DFT results

CsTaF₆ [R-3] was studied in r²SCAN, where its stabilisation energy of the self-trapped hole relative to the delocalised hole equals 2.06 eV and its separation between the STH level and the top of the valence band equals 4.84 eV.